Q: What does r²SCAN give for skutterudite CoAs3?
A: The isotropic shear modulus is 96.9 GPa, the isotropic Poisson's ratio is 0.195, the elastic constant C11 is 273 GPa, the elastic constant C12 is 53.0 GPa, the elastic constant C13 is 53.0 GPa and the elastic constant C33 is 273 GPa.

Task: estimate the optB88-vdW result for half-Heusler ErPdBi.
Answer: isotropic shear modulus 37.0 GPa, isotropic Young's modulus 97.0 GPa, isotropic Poisson's ratio 0.309, elastic constant C11 130 GPa, elastic constant C12 62.1 GPa and elastic constant C13 62.1 GPa
In the lab, it shows a Young's modulus of 110 GPa (half-Heusler, polycrystal, PEM).

Q: What does BLYP give for orthorhombic perovskite LaGaO3?
A: The isotropic shear modulus is 68.8 GPa, the isotropic Young's modulus is 177 GPa, the isotropic Poisson's ratio is 0.288, the elastic constant C11 is 194 GPa, the elastic constant C12 is 96.4 GPa and the elastic constant C13 is 89.0 GPa.

Q: What does LAK give for brownmillerite Sr2Co2O5 (Ima2)?
A: The isotropic shear modulus is 49.3 GPa, the isotropic Young's modulus is 128 GPa, the isotropic Poisson's ratio is 0.293, the elastic constant C11 is 160 GPa, the elastic constant C12 is 81.6 GPa and the elastic constant C13 is 70.0 GPa.